Computed values

| Compound | Method | Remark | Electron barrier height [eV] | Hole barrier height [eV] |
|---|---|---|---|---|
| Zr2Si/SiGe(001) metal-semiconductor junction | r²SCAN with HSE06 band edges | - | 0.496 | 0.538 |
| Fm-3m TaC(100) on P42/mnm MgF2(110) | r²SCAN+rVV10 with HSE06 band edges | this method failed a lab check: a barrier's change between two metals on one substrate | 1.85 | 7.78 |
| cubic TbHg(100) contact to cubic ZnSe(100) | r²SCAN+rVV10 with HSE06 band edges | this method failed a lab check: a barrier's change between two metals on one substrate; 4f levels left out | 0.90 | 1.44 |
| monolayer phosphorene on VS2 | r²SCAN+rVV10 with HSE06 band edges | this method failed a lab check: a barrier's change between two contacts, against spectra | 1.29 | 0.227 |